## CdCl6KMn (space group #15)
r²SCAN+U+rVV10 results
mean Bader charge (K): 0.88 e
mean Bader charge (Cd): 1.23 e
mean Bader charge (Mn): 1.62 e
mean Bader charge (Cl): -0.62 e

## Cs2O6SnTe (space group #146)
PBEsol results
remark: doubtful
hole mass (harmonic mean over directions): 5.892 m_e

## Mn3O8Sr2 (space group #12)
r²SCAN+U results
electron mass (at 4° from c): 2.0 m_e
electron mass (along b): 7.2 m_e
electron mass (at 4° from the normal to the bc plane): 8.0 m_e

## As8Pr3Th5 (space group #166)
r²SCAN+rVV10 results
formation energy: -1.69 eV/atom

## Ag7RhF12 (space group R-3)
r2SCAN results
mean Bader basin volume (Ag): 18.0 Å³
mean Bader basin volume (Rh): 11.3 Å³
mean Bader basin volume (F): 13.4 Å³

## HgNa2O2 (space group #139), H_{i}
r²SCAN with HSE06 band edges results
remark: further charges may be stable
unpaired electrons (charge +1): 0.00
unpaired electrons (charge 0): 1

## BaAg2GeSe4 (space group I222)
r²SCAN + SOC results
remark: The undoped crystal's own electrons and holes change the coefficient by 10 μV/K or more up to 10¹⁸ per cm³ at 600 K and up to 10¹⁹ at 900 K, and the second set's often at heavier doping and lower temperature too. Those values hang on the gap, and on giving electrons and holes the same relaxation time. r2SCAN usually makes a gap too narrow. HSE06 gives these bands a gap of 0.93 eV
undoped conductivity over relaxation time (300 K): 0.00027 ×10¹⁸ per Ω m s
undoped conductivity over relaxation time (600 K): 0.046 ×10¹⁸ per Ω m s
undoped conductivity over relaxation time (900 K): 0.33 ×10¹⁸ per Ω m s

## Li4H16As3PC4O12 (space group P1)
MACE-MPA-0+D3(BJ) (machine-learned potential) results
formation energy: -1.16 eV/atom

## Zn3BeS4 (space group P-43m)
r²SCAN+rVV10 results
calculated least direct gap: 3.38 eV

## B2O6PtSr (space group #148), at a pressure of 4 GPa
r2SCAN results
lattice constant a: 4.836 Å
lattice constant c: 16.56 Å
density: 5.946 g/cm³
mean distance to the nearest neighbour: 1.544 Å
shortest distance from Sr to its first shell of neighbours: 2.471 Å
longest distance from Sr to its first shell of neighbours: 2.471 Å

## MnNp2Rb2S6 (space group #12), 237Np Mössbauer effect
r²SCAN+rVV10 results
isomer shift against NpAl2 (Np): -5 mm/s

## moganite-type AlO4P (space group #13)
r2SCAN results
bulk modulus: 23 GPa
measured: AlO4P (berlinite, P3121): bulk modulus 36 GPa (single crystal, isothermal, pressure derivative assumed 4, static compression)

## AgLa3Se7Si (space group #173), Mn_{La}, Δμ at the growth limit of lowest defect ΔHf
r²SCAN with HSE06 band edges results
remark: further charges may be stable
formation energy with Fermi level at valence band top (charge -1): 2.10 eV
formation energy with Fermi level at valence band top (charge -2): 4.62 eV

## O7RhSr3Ti (space group #107)
r2SCAN results
mean field temperature: 647 K
Curie Weiss temperature: 647 K
magnon bandwidth: 707 meV

## FeO4SnZn (space group #91)
r²SCAN+U results
bulk over shear modulus: 2.65
longitudinal sound speed: 6.28 km/s
transverse sound speed: 3.15 km/s
mean sound speed: 3.53 km/s
Debye temperature: 463 K
minimum lattice thermal conductivity: 1.4 W/(m K)

## GaLuO3 (space group #185)
r²SCAN+rVV10, for one domain at 0 K results
size of the longitudinal piezoelectric coefficient d along c: 0.4 pC/N

## NNaS25Ta4Ti9 (space group #1)
r2SCAN results
formation energy: -1.42 eV/atom

## Rh(111)/MgWO4(010) interface
r²SCAN+rVV10 results
remark: this method failed a lab check: a work of adhesion's change between two substrates
work of separation: 1.01 J/m²
work of adhesion (at most twice the metal's surface energy): 1.01 J/m²
contact angle: 128 degrees

## F6HfIn2 (space group #164)
r²SCAN+rVV10 results
exfoliation energy: 15.0 meV/Å²
exfoliation energy: 53 meV/atom
exfoliation energy without relaxing the layer: 28.2 meV/Å²
layer ionisation energy: 6.25 eV

## Ca2N3Nb (space group #64)
HSE06 results
calculated band gap: 2.80 eV

## CuNiO7P2 (space group #5), calculated at 300 K
r²SCAN+U results
cubic forces at classical thermal displacements percent of harmonic: 13
tunnelling percent of conductivity: 30

## Ti2TaZn6 (space group P6/mmm), Mg substituting for Zn, 1 in 18
BEEF-vdW results
remark: doubtful: it includes the strain energy of another functional's geometry
substitution energy: 0.72 eV

## Ba2OSe (space group Pmn21), F on Se's site
r²SCAN+rVV10 with HSE06 band edges results
transition level above valence band (+1/0): 2.74 eV
transition level below conduction band (+1/0): 0.16 eV

## RbS2Y (space group #194), (10-10) plane strained biaxially by +1.5%
PET-OMat-S (machine-learned potential) results
energy relative to the unstrained cell: 3.206 meV/atom
mean in-plane stress, positive in tension: 1.219 GPa

## Ca6CuIn5 (space group #65)
r2SCAN results
interband ε2 (0.5 eV): 41
interband ε2 (0.75 eV): 19
interband ε2 (1 eV): 13
interband ε2 (1.25 eV): 13
interband ε2 (1.5 eV): 13
interband ε2 (2 eV): 11

## CuPtO2 (space group Pmna), at 600 K
r2SCAN results
median free path (heat carriers): 78 nm
median speed (heat carriers): 2.5 km/s
median lifetime (heat carriers): 29 ps

## C3KN5O4 (space group #14)
r2SCAN results
elastic constant (C44): 9.0 GPa
elastic constant (C55): 7.0 GPa
elastic constant (C66): 5.9 GPa
elastic constant (C15): 5.9 GPa
elastic constant (C25): 0.1 GPa
elastic constant (C35): -0.6 GPa

## MoRu (space group P-3m1)
HSEsol results
density of states within about 0.2 eV of the Fermi level: 0.768 states/eV per atom

## α-FeSi2/CdTe(001)
r²SCAN with HSE06 band edges results
remark: this method failed a lab check: a barrier's change between two contacts on one III–V crystal; this method failed a lab check: a barrier's change between two nitrides or other such compounds on Si or Ge
electron barrier: 0.539 eV
hole barrier: 0.704 eV

## cubic CuS2(100)/trigonal CaZn2As2(10-11) interface
r²SCAN+rVV10 results
remark: this method failed a lab check: work of separation
work of separation: 0.69 J/m²

## Al5As2P3 (space group #160), (0001) plane strained biaxially by +2.4%
r2SCAN results
remark: without LO-TO splitting
highest zone-center phonon: 461 cm-1

## Al2Cl8Mn (space group #15)
r²SCAN+U+rVV10 results
energy above hull: 19 meV/atom
density: 2.32 g/cm³